Simulation summary

When Cu6PdRh (P4/mmm, No. 123) is calculated with GAM (remark: doubtful), the mean density of states in a window of roughly ±0.2 eV centred on EF is 0.628 states/eV per atom.